Task: estimate the DFT-r2SCAN result for NbRuIrZn (F-43m).
Answer: states at the Fermi level 0.054 per eV per atom